Calculated properties

| Crystal | Symmetry | Method | Remark | Result |
|---|---|---|---|---|
| LiPd₆As | I4/mmm | r²SCAN | - | net magnetic moment 0.00 μB per formula unit |
| La₂MgNiO₅ | C2/c | r2SCAN+U | - | magnetic moment 0.00 μB per formula unit |
| PdCu₂Sb₂ | P1 | r2SCAN+rVV10 | - | total spin moment 0.00 μB per formula unit |
| PrCuGe₂ | Cmcm | r2SCAN+rVV10 | 4f moments left out | net magnetic moment 0.00 μB per formula unit |
| CaCu₃Mn₄O₁₂ | Im3̄ | r²SCAN | - | total spin moment 15.0 μB/formula unit |
| Zr₂BBr₂ | R3̄m | rev-vdW-DF2 | - | magnetic moment 0.00 μB per formula unit |
| Sr₂InN | Cmcm | r²SCAN | - | magnetic moment 0.00 μB/formula unit |
| SrFeO6I | P312 | r2SCAN+rVV10 | not the ground state | magnetic moment per formula unit 5.00 μB |
| La2Pt3Ge | P63/mmc | r²SCAN | - | magnetic moment per formula unit 0.00 μB |
| NaTi₂VF₁₁ | C2/m | r²SCAN | another spin order may be lower | magnetic moment 3.0 μB per formula unit |
| MnPdZn | Pnma | r²SCAN | - | net moment 0.00 μB/formula unit |
| Mn₂Fe₂O₅ | Cmcm | r2SCAN+U | - | magnetic moment 0.00 μB per formula unit |
| Nb₂VTeSe₈ | P2₁/m | r2SCAN+D4 | - | total magnetic moment 0.00 μB/formula unit |
| LaPdZnSi₂ | I4̄m2 | r²SCAN | - | magnetic moment 0.00 μB/formula unit |
| MnCo₂Ge | Fm3̄m | TM | - | magnetic moment per formula unit 5.0 μB |
| Pd₃SnO₈ | Pm | r²SCAN | - | net magnetic moment per formula unit 0.00 μB |
| TaMoTe₄ | R3m | r2SCAN+rVV10 | - | magnetic moment 0.64 μB/formula unit |
| BaSrHfFePN₂H | P4/nmm | r²SCAN | - | total spin moment per formula unit 0.00 μB |
| ZrMnZn₄ | F4̄3m | SCAN+rVV10 | - | total spin moment 1.25 μB/formula unit |
| B₂O₃ | Aea2 | r²SCAN | - | net moment per formula unit 0.00 μB |
| Pt₂CuIn | P4/mmm | r²SCAN | - | net moment 0.00 μB/formula unit |
| RbMoF₆ | R3̄ | r2SCAN+rVV10 | another spin order may be lower | net moment 1.00 μB per formula unit |
| K₃LiP₂O₇ | C222₁ | r2SCAN+rVV10 | - | magnetic moment 0.00 μB per formula unit |
| PuMg2As2 | P-3m1 | r²SCAN | - | total spin moment per formula unit 6.0 μB |